Computed values

crystal; symmetry; theory; result
AcSb₅O₁₂; R3̄m, no. 166; r2SCAN; "hole mass (in the ab plane) 1.8 m_e; hole mass (along c) 13 m_e"
CsTlHgBr₆; P312, no. 149; r2SCAN+rVV10; "hole mass (in the ab plane) 4.9 m_e; hole mass (along c) 31 m_e"
Au(O2)F4; P-1; r2SCAN+rVV10; "hole mass (at 7° from the normal to the ac plane) 1.2 m_e; hole mass (at 10° from [101]) 5.5 m_e; hole mass (at 24° from the normal to the bc plane) 9.1 m_e"
Cs₂HgBr₃Cl; Immm, no. 71; r2SCAN+rVV10; "hole mass (along b) 0.31 m_e; hole mass (along a) 0.76 m_e"
KTmMgBr6; P-31c; r2SCAN+rVV10; "hole mass (in the ab plane) 6.8 m_e; hole mass (along c) 2.5 m_e"
magnesium hexafluorogermanate; P312, no. 149; r2SCAN; "hole mass (in the ab plane) 13 m_e; hole mass (along c) 13 m_e"
SrUCl₆; R3̄, no. 148; r2SCAN+U; "hole mass (in the ab plane) 19 m_e; hole mass (along c) 46 m_e"
Na3LaU2Se6; C2/m; r2SCAN+rVV10; "hole mass (along a) 1.7 m_e; hole mass (along b) 1.8 m_e; hole mass (normal to the ab plane) 40 m_e"
TlMo₃O₈; C2/m, no. 12; r2SCAN+U; "hole mass (along a) 1.6 m_e; hole mass (along b) 4.2 m_e"
CsWSbO₆; Ima2, no. 46; r2SCAN; "hole mass (along b) 3.1 m_e; hole mass (along a) 3.1 m_e; hole mass (along c) 5.9 m_e"
Cs2RbAg3Bi2; R-3m; r2SCAN+rVV10; "hole mass (in the ab plane) 0.86 m_e; hole mass (along c) 0.94 m_e"
Na₃Tl₃NiBr₈; R3̄m, no. 166; r2SCAN+U+rVV10; "hole mass (in the ab plane) 2.0 m_e; hole mass (along c) 0.35 m_e"
V2Se9; C2/c; r2SCAN+rVV10; "hole mass (at 29° from the normal to the bc plane) 2.7 m_e; hole mass (at 29° from c) 10 m_e; hole mass (along b) 17 m_e"
BaCa₂MoO₆; R3̄, no. 148; r2SCAN; "hole mass (in the ab plane) 4.2 m_e; hole mass (along c) 31 m_e"
Tl₃PrSm₂Se₆; C2/m, no. 12; r2SCAN+rVV10; "hole mass (normal to the ab plane) 0.18 m_e; hole mass (along a) 0.39 m_e; hole mass (along b) 0.39 m_e"
Cs₂KPaF₈; I4̄m2, no. 119; r2SCAN; hole mass (in the ab plane) 30 m_e
perovskite CrPuO₃; -; r2SCAN+U; "hole mass (along a) 3.2 m_e; hole mass (along c) 7.8 m_e; hole mass (along b) 24 m_e"
K₂LiNp₃S₈; P1, no. 1; r2SCAN+rVV10; "hole mass (along [110]) 3.0 m_e; hole mass (at 6° from [1−10]) 3.8 m_e; hole mass (at 6° from the normal to the ab plane) 14 m_e"
NaSmS₂; R3̄m, no. 166; r2SCAN; "hole mass (in the ab plane) 1.5 m_e; hole mass (along c) 1.1 m_e"
Ho5Tc2O12; C2/m; r2SCAN; "hole mass (at 2° from a) 2.1 m_e; hole mass (along b) 8.6 m_e; hole mass (at 2° from the normal to the ab plane) 10 m_e"
Rb₃Y₃NpSe₈; R3̄m, no. 166; r2SCAN+rVV10; "hole mass (in the ab plane) 3.9 m_e; hole mass (along c) 34 m_e"
InVI₂F; P4/mmm, no. 123; r2SCAN+U+rVV10; "hole mass (in the ab plane) 0.37 m_e; hole mass (along c) 0.42 m_e"
TlFe₂Br₈; C2/m, no. 12; r2SCAN+U+rVV10; "hole mass (at 6° from c) 1.5 m_e; hole mass (at 6° from the normal to the bc plane) 5.9 m_e; hole mass (along b) 6.9 m_e"
KHg₂VBr₈; P1̄, no. 2; r2SCAN+rVV10; "hole mass (at 20° from [101]) 4.4 m_e; hole mass (at 11° from the normal to the ac plane) 6.9 m_e; hole mass (at 9° from [10−1]) 19 m_e"